First-principles data

formula  symmetry  functional  E above hull [meV/atom]  E_coh [eV/atom]  mass density [g/cm³]
trigonal RbLiPdF6  P312  r2SCAN meta-GGA  23  3.60  3.57